Calculated properties

formula & symmetry & theory & electrons' conductivity mass on HSE06's bands [mₑ] \\
\hline
strontium zinc oxide (SrZn2O3) & Immm, orthorhombic & a thermal average over PBEsol's bands (fitted to HSE06's) & 0.318 \\
barium scandium oxide (Ba2Sc2O5) & Pbam, orthorhombic & a thermal average over PBEsol's bands (fitted to HSE06's) & 1.090 \\